MACE-MPA-0 (machine-learned potential) gives RuCo$_{4}$Ag$_{3}$ (Pmmm, #47) a unit cell volume (8 atoms) of 111.8 Å³.
DFT (r2SCAN) gives Pd$_{3}$Hg$_{4}$ (Immm, #71) a unit cell volume of 259.9 Å³ and a number of formula units Z of 2.
DFT (r2SCAN) predicts that LiMgPdSb (F-43m, #216) has a unit cell volume of 284.5 Å³ and a number of atoms in the cell of 16.
PET-MAD-S 1.6 (machine-learned potential) predicts that CdZnO$_{2}$ (P-4m2, #115) has a unit cell volume of 55.31 Å³ and a number of formula units Z of 1.